r2SCAN gives CuPd5Se8 (F-43m) a hull distance of 21 meV atom⁻¹, a cohesive energy of 3.50 eV per atom, a total DOS at the Fermi energy of 0.50 per eV per atom, a band value of the electronic specific heat coefficient of 16.4 mJ/(mol K²) and a D_calc of 7.03 g/cm3. r2SCAN gives Ga2ZnCo3 (P4/mmm, tetragonal) a hull distance of 33 meV atom⁻¹, a cohesive energy of 3.67 eV per atom, a total DOS at the Fermi energy of 0.35 per eV per atom, a band value of the electronic specific heat coefficient of 4.98 mJ/(mol K²) and a D_calc of 9.01 g/cm3. r2SCAN predicts that AlZrRh2 (Fm-3m, cubic) has a hull distance of 20 meV atom⁻¹, a cohesive energy of 6.06 eV per atom, a total DOS at the Fermi energy of 0.85 per eV per atom, a band value of the electronic specific heat coefficient of 8.00 mJ/(mol K²) and a D_calc of 8.62 g/cm3. r2SCAN predicts that MgSc2 (I4/mmm, tetragonal) has a hull distance of 0.0 meV atom⁻¹, a cohesive energy of 3.29 eV per atom, a total DOS at the Fermi energy of 0.53 per eV per atom, a band value of the electronic specific heat coefficient of 3.78 mJ/(mol K²) and a D_calc of 2.62 g/cm3. r2SCAN predicts that Au3IrSc4 (P4/mmm, tetragonal) has a hull distance of 17 meV atom⁻¹, a cohesive energy of 5.10 eV per atom, a total DOS at the Fermi energy of 0.64 per eV per atom, a band value of the electronic specific heat coefficient of 12.08 mJ/(mol K²), a D_calc of 10.71 g/cm3 and an energy of formation including the spin-orbit interaction of -0.930 eV per atom. r2SCAN predicts that PtZrP (P-6m2, hexagonal) has a hull distance of 61 meV atom⁻¹, a cohesive energy of 6.14 eV per atom, a total DOS at the Fermi energy of 0.57 per eV per atom, a band value of the electronic specific heat coefficient of 4.05 mJ/(mol K²), a D_calc of 10.33 g/cm3 and an energy of formation including the spin-orbit interaction of -1.214 eV per atom. r2SCAN gives Zn9Co2Zr3 (Immm, orthorhombic) a hull distance of 50 meV atom⁻¹, a cohesive energy of 3.07 eV per atom, a total DOS at the Fermi energy of 0.49 per eV per atom, a band value of the electronic specific heat coefficient of 16.2 mJ/(mol K²) and a D_calc of 7.60 g/cm3. r2SCAN predicts that Al3Ga2NiSc3 (P-62m, hexagonal) has a hull distance of 0.0 meV atom⁻¹, a cohesive energy of 4.43 eV per atom, a total DOS at the Fermi energy of 0.29 per eV per atom, a band value of the electronic specific heat coefficient of 6.03 mJ/(mol K²) and a D_calc of 4.49 g/cm3. r2SCAN predicts that MnScGe2 (Immm, orthorhombic) has a hull distance of 7 meV atom⁻¹, a cohesive energy of 4.30 eV per atom, a total DOS at the Fermi energy of 0.47 per eV per atom, a band value of the electronic specific heat coefficient of 4.44 mJ/(mol K²) and a D_calc of 6.00 g/cm3. r2SCAN gives Al3Pd2Ti (P4/mmm, tetragonal) a hull distance of 29 meV atom⁻¹, a cohesive energy of 4.69 eV per atom, a total DOS at the Fermi energy of 0.38 per eV per atom, a band value of the electronic specific heat coefficient of 5.46 mJ/(mol K²) and a D_calc of 6.36 g/cm3. r2SCAN predicts that Pd5Sc6Ge (P2/m, monoclinic) has a hull distance of 28 meV atom⁻¹, a cohesive energy of 4.93 eV per atom, a total DOS at the Fermi energy of 0.56 per eV per atom, a band value of the electronic specific heat coefficient of 16.0 mJ/(mol K²) and a D_calc of 6.71 g/cm3. r2SCAN+U gives Sn2FeBa3O9 (P-3m1, trigonal) a hull distance of 43 meV atom⁻¹, a total DOS at the Fermi energy of 0.08 per eV per atom, a band value of the electronic specific heat coefficient of 2.9 mJ/(mol K²), a D_calc of 6.92 g/cm3 and an energy of formation including the spin-orbit interaction of -2.390 eV per atom.